DFT results

In1 O3 Sc1 in #62, valence-band holes
functional: HSE06 with spin–orbit coupling
highest power factor normalised by the relaxation time at room temperature: 7.2 ×10¹⁰ W/(m K² s)
highest power factor normalised by the relaxation time at 600 K: 19 ×10¹⁰ W/(m K² s)
highest power factor normalised by the relaxation time at 900 K: 31 ×10¹⁰ W/(m K² s)

Ba2 Ge2 In1 in #12
functional: r2SCAN
Ba 5p electron count per atom (filled states): 6.0
band center ε_5p − EF of occupied Ba states: -13.83 eV
In 5s electron count per atom (filled states): 1.3
band center ε_5s − EF of occupied In states: -5.44 eV
In 5p electron count per atom (filled states): 2.5
band center ε_5p − EF of occupied In states: -2.37 eV

Br1 Cl2 I1 Ti2 in #31
functional: r2SCAN+U+rVV10
E above hull: 23 meV per atom
crystallographic density Dx: 3.68 g cm⁻³
ΔEf with SOC: -1.533 eV/atom

Co1 La3 O7 in #63
functional: r2SCAN+U
mean Bader atomic volume of lanthanum: 17.9 Å^3
mean Bader atomic volume of cobalt: 6.8 Å^3
mean Bader atomic volume of oxygen: 13.2 Å^3

Cs1 F2 O2 P1 in #62
functional: r2SCAN
vibrational free energy at 50 K: 69 meV per atom
vibrational free energy at 100 K: 64 meV per atom
vibrational free energy at 200 K: 43 meV per atom
vibrational free energy at 298 K: 15 meV per atom
vibrational free energy at 600 K: -106 meV per atom
vibrational free energy at 1000 K: -320 meV per atom

Zr2NiN in Cmcm
functional: r2SCAN
electronic density of states at the Fermi level N(EF): 0.67 per eV per atom

Cu2 Gd1 O8 Ru1 Sr2 in #127
functional: r2SCAN+U
ωp: 0.99 eV
root-mean-square Fermi velocity: 2.62 ×10⁵ m/s
figure of merit ρ0λ: 158 ×10⁻¹⁶ Ω m²
minimum plasma frequency: 0.02 eV
maximum plasma frequency: 1.21 eV
figure of merit ρλ along the optimal transport axis: 105 ×10⁻¹⁶ Ω m²

Ag1 Al5 Se8 in #111, electron transport
functional: HSE06 with spin–orbit coupling
highest power factor normalised by the relaxation time at room temperature: 7.8 ×10¹⁰ W/(m K² s)
highest power factor normalised by the relaxation time at 600 K: 28 ×10¹⁰ W/(m K² s)
highest power factor normalised by the relaxation time at 900 K: 54 ×10¹⁰ W/(m K² s)